{"formula": "half-Heusler NbRuSb(100) surface", "case": "outermost layer a half-occupied layer of Ru, subsurface NbSb", "xc": "DFT-r2SCAN", "theoretical surface gap [eV]": 0.00}